Computed values

At the DFT (r2SCAN) level, Ga3CuHf4 (Pmm2, no. 25) shows an elastic constant (C11) of 152 GPa, an elastic constant (C12) of 133 GPa, an elastic constant (C13) of 92.8 GPa, an elastic constant (C22) of 207 GPa, an elastic constant (C23) of 67.7 GPa and an elastic constant (C33) of 275 GPa.
According to DFT (r2SCAN), ordered Pd3Ga0.5Al0.5 (Cmmm, no. 65) has an elastic constant (C44) of 71.6 GPa, an elastic constant (C55) of 71.2 GPa and an elastic constant (C66) of 78.2 GPa.
At the r2SCAN+rVV10 level, C26H14F4I2N6 (P-1, no. 2) shows an elastic constant (C44) of 8.3 GPa, an elastic constant (C55) of 10.0 GPa, an elastic constant (C66) of 6.5 GPa, an elastic constant (C14) of 2.0 GPa, an elastic constant (C15) of -9.2 GPa and an elastic constant (C16) of -3.6 GPa.
At the DFT (r2SCAN) level, pyrochlore Ir2In2O7 shows an elastic constant (C11) of 361 GPa, an elastic constant (C12) of 146 GPa and an elastic constant (C44) of 77.8 GPa.
At the DFT (r2SCAN) level, Sc6InSi2 (Immm) shows an elastic constant (C44) of 45.1 GPa, an elastic constant (C55) of 59.2 GPa and an elastic constant (C66) of 68.2 GPa.
At the DFT (r2SCAN) level, ZrPd6Si4 (P-6m2) shows an elastic constant (C11) of 260 GPa, an elastic constant (C12) of 145 GPa, an elastic constant (C13) of 152 GPa, an elastic constant (C33) of 249 GPa and an elastic constant (C44) of 74.9 GPa.
According to DFT (r2SCAN), CoNiZn4 (Cmmm) has an elastic constant (C11) of 242 GPa, an elastic constant (C12) of 89.6 GPa, an elastic constant (C13) of 94.4 GPa, an elastic constant (C22) of 189 GPa and an elastic constant (C33) of 147 GPa.
At the DFT (r2SCAN) level, SrAlO(BO3) (Pccn) shows an elastic constant (C11) of 163 GPa, an elastic constant (C12) of 57.8 GPa, an elastic constant (C13) of 37.1 GPa, an elastic constant (C22) of 97.0 GPa, an elastic constant (C23) of 47.1 GPa and an elastic constant (C33) of 116 GPa.
According to DFT (r2SCAN), Mg3Pd3Au2 (Pmmm) has an elastic constant (C44) of 75.3 GPa, an elastic constant (C55) of 58.3 GPa and an elastic constant (C66) of 69.6 GPa.
At the DFT (r2SCAN) level, PtCo3La8 (P1, no. 1) shows an elastic constant (C24) of 2.7 GPa, an elastic constant (C25) of -1.2 GPa, an elastic constant (C26) of 1.2 GPa, an elastic constant (C34) of -4.1 GPa, an elastic constant (C35) of 10.1 GPa and an elastic constant (C36) of -4.0 GPa.
According to DFT (r2SCAN), Ir2La3Si4 (C2/m, no. 12) has an elastic constant (C46) of 2.1 GPa.
According to r2SCAN+rVV10, InPS4 (P21/c, no. 14) has an elastic constant (C44) of 12.6 GPa, an elastic constant (C55) of 16.1 GPa, an elastic constant (C66) of 16.2 GPa, an elastic constant (C15) of -0.8 GPa, an elastic constant (C25) of -1.1 GPa and an elastic constant (C35) of -2.1 GPa.